Calculated properties

zirconium(IV) selenide (ZrSe2) (space group R-3m, rhombohedral) by r2SCAN+D3(BJ) => cell volume (hexagonal axes) 236.1 Å³, number of formula units Z 3
LuS3Y (space group Cmcm, orthorhombic) by GGA-PBEsol => unit cell volume 424.9 Å³, number of formula units Z 4, volume per atom 21.24 Å³
IrSn4 (space group P3121) by r²SCAN => unit cell volume (15 atoms) 349.9 Å³, volume per atom 23.33 Å³
CaLaPt (space group Cmcm, orthorhombic) by vdW-DF-cx => unit cell volume (Z = 4) 360.2 Å³
SnSe2 (space group I-42d) by GGA-PBEsol => cell volume V 361.6 Å³, number of atoms in the cell 12, volume per atom 30.13 Å³
AsCl2KSr2 (space group P-6m2, hexagonal) by GGA-PBEsol => cell volume 185.1 Å³, number of formula units Z 1
S3SeZn4 (space group P-43m, cubic) by GGA-PBEsol => unit cell volume 160.0 Å³, number of formula units Z 1
bismuth cobaltate (BiCoO3) (space group R3m, rhombohedral) by CHGNet 0.3.0 (machine-learned potential) => conventional cell volume (hexagonal axes, Z = 3) 176.7 Å³